Computed values

At the DFT (r2SCAN) level, Ra on the La site in a sheet of lanthanum thallium iodide LaTlI (1 in 8) (remark: doubtful: the moment doesn't fit the electron count, so bands are partly filled on this k-mesh) shows a net spin moment of the cell of 0.556 μB and a largest spin moment on one atom of 0.032 μB.